With MS2, we obtain for magnesium lithium germanide (Mg2LiGe) (No. 216) a volume of the unit cell (16 atoms) of 299.1 Å³.

Calculations on CuSnSb2 (I-42d) with PET-OMAD-S (machine-learned potential) yield a volume of the unit cell of 463.3 Å³ and a number of formula units Z of 4.

Calculations on B4Sb3P (No. 215) with r2SCAN yield a volume of the unit cell of 130.2 Å³, a number of formula units Z of 1 and a volume per atom of 16.28 Å³.

Calculations on HfVS2Se2 (P-3m1) with LDA yield a volume of the unit cell of 115.8 Å³ and a number of formula units Z of 1.

Calculations on iron gallium carbide (Fe6Ga2C) (No. 123) with HSE12s (remark: doubtful) yield a volume of the unit cell of 117.6 Å³ and a number of atoms in the cell of 9.

Calculations on ordered PbS0.5Se0.5 (No. 156) with SevenNet-0 (machine-learned potential) yield a volume of the unit cell of 116.0 Å³ and a number of atoms in the cell of 4.

With r2SCAN+rVV10, we obtain for α-AgSbS2 (No. 15) a volume of the unit cell (32 atoms) of 743.0 Å³.

Calculations on paraelectric CsH2PO4 with RPBE yield a volume of the unit cell (16 atoms) of 269.4 Å³.

Calculations on cerium manganese sulfide (CeMn4S8) (No. 166) with r2SCAN yield a volume of the unit cell (hexagonal axes, 39 atoms) of 829.1 Å³.

Calculations on Ga4PAsSb2 (No. 25) with SevenNet-l3i5 (machine-learned potential) yield a volume of the unit cell (8 atoms) of 203.8 Å³.

With r2SCAN, we obtain for zirconium copper phosphide (Zr3Cu4P2) (No. 189) a volume of the unit cell (Z = 1) of 134.0 Å³.

Calculations on Zn2AlGaP2O2 (No. 7) with MACE-MPA-0 (machine-learned potential) yield a volume of the unit cell (16 atoms) of 253.3 Å³.

With PBEsol, we obtain for magnesium zinc aluminum oxide (MgZnAl4O8) (No. 216) a volume of the unit cell (56 atoms) of 531.7 Å³ and a volume per atom of 9.495 Å³.

Calculations on cobalt selenide (CoSe2) (No. 12) with MACE-MPA-0 (machine-learned potential) yield a volume of the unit cell of 316.1 Å³ and a number of formula units Z of 6.

Calculations on As2Se3 (No. 12) with PET-OMAD-S+D3(BJ) (machine-learned potential) yield a volume of the unit cell (20 atoms) of 425.4 Å³ and a volume per atom of 21.27 Å³.

With r2SCAN, we obtain for FeV2Se4 (I41md) a volume of the unit cell (28 atoms) of 589.1 Å³.

Calculations on magnesium gallium silicide (Mg2GaSi) (No. 38) with HSE06 yield a volume of the unit cell of 154.9 Å³ and a number of formula units Z of 2.

With r2SCAN+rVV10, we obtain for AuCu3-type LaBi3 a volume of the unit cell of 123.2 Å³ and a number of formula units Z of 1.

Calculations on magnesium oxide (Mg2O) (No. 164) with r2SCAN yield a volume of the unit cell (3 atoms) of 40.32 Å³.

Calculations on TiW8 intermetallic (No. 139) with PBEsol yield a volume of the unit cell of 281.7 Å³ and a number of atoms in the cell of 18.

With r2SCAN, we obtain for Hf4Ga2S (P-1) a volume of the unit cell of 129.9 Å³ and a number of formula units Z of 1.

Calculations on G-phase Mg6Ni16Si7 with r2SCAN yield a volume of the unit cell of 1407 Å³ and a number of atoms in the cell of 116.

With MACE-MPA-0 (machine-learned potential), we obtain for Bi2InGaO6 (P-6m2) a volume of the unit cell of 147.3 Å³ and a number of formula units Z of 1.

With vdW-DF3-opt2, we obtain for La3Te4 (I-43d) a volume of the unit cell of 886.5 Å³ and a number of atoms in the cell of 28.